Within r²SCAN, ordered Sn<sub>0.8</sub>Ge<sub>0.2</sub>S (I4, tetragonal) is found to have a cell volume per atom of 24.2 Å³ per atom.